Calculated properties

Ba₂SrB₁₈ in P4/mmm, #123 by r2SCAN meta-GGA → volume 10.9 Å³ per atom
WC-type ZrSe by DFT-LDA → volume 19.0 Å³ per atom